{"compound": "hexagonal Pd2Ge", "space_group": "P-62m", "method": "PBEsol, harmonic, at constant volume", "vibrational heat capacity at 298 K from PBEsol harmonic phonon calculations [J/(mol K)]": 71.4}
{"compound": "CaPtSn", "space_group": "Pnma", "system": "element: Sn", "method": "PBEsol, harmonic, at constant volume", "vibrational heat capacity at 298 K from PBEsol harmonic phonon calculations [J/(mol K)]": 72.3}